First-principles data

Compound & Symmetry & Method & Result \\
\hline
francium potassium fluoride FrK$_2$F$_3$ & P$\bar{3}$m1, No. 164 & r2SCAN & volume of the unit cell 132.1 Å³; number of formula units Z 1 \\
Hf$_3$S$_4$Se$_2$ & P31m, No. 157 & rev-vdW-DF2 & conventional cell volume 208.1 Å³; number of atoms in the cell 9 \\